DFT results

formula, symmetry, theory, result
3C-carborundum, "F-43m, #216", r2SCAN meta-GGA, unit cell volume 82.61 Å³; number of atoms in the cell 8; volume per atom 10.33 Å³
Be2 Mg2 Se3 Te1, "R3m, #160", r2SCAN meta-GGA, unit cell volume (hexagonal axes) 555.8 Å³; number of formula units Z 3
Mg2AgGaS4, I-42m, DFT (PBEsol), volume of the conventional unit cell (Z = 2) 347.8 Å³
Ge1 O4 Si1, "F-43m, #216", RPBE, unit-cell volume 477.9 Å³; number of formula units Z 4
ordered Sn0.5Ge0.5S, "P4/mmm, #123", DFT (PBEsol), cell volume V (4 atoms) 85.74 Å³
Mg(NH2)Br, C2221, r2SCAN+rVV10, cell volume (20 atoms) 351.4 Å³; volume per atom 17.57 Å³
Al2 As1 In2 P3, "R3m, #160", r2SCAN meta-GGA, "cell volume (hexagonal axes, 24 atoms) 567.1 Å³"
Lu2 O6 Ru1, "P2/c, #13", r2SCAN meta-GGA, cell volume (Z = 4) 423.4 Å³
K2SiO2(OH)2·5H2O, "P21, #4", r2SCAN+rVV10, unit-cell volume (Z = 2) 453.6 Å³
Fe5Si, P-62m, DFT (PBEsol), volume of the unit cell 61.26 Å³; number of formula units Z 1; volume per atom 10.21 Å³
NbReIrGa, F-43m, r2SCAN meta-GGA, unit cell volume 242.6 Å³; number of atoms in the cell 16
Al1 In1 N3 Y1, "P3m1, #156", SevenNet-0 (machine-learned potential), unit cell volume 72.74 Å³; number of atoms in the cell 6